Calculated properties

When orthorhombic silicon disulfide is calculated with vdW-DF-cx, the density is 2.10 g/cm³ and the energy above competing phases is 10 meV/atom. Measurements on it find a density of 2.02 g/cm³ (orthorhombic).
When NaAg₂Cl₃ [I4/mmm] is calculated with r2SCAN meta-GGA, the density is 4.44 g/cm³, the energy above competing phases is 1 meV/atom and the cohesive energy is 2.91 eV/atom.